CoPaTe2 [R3m] by hybrid DFT (HSE06) -> theoretical band gap Eg 0.74 eV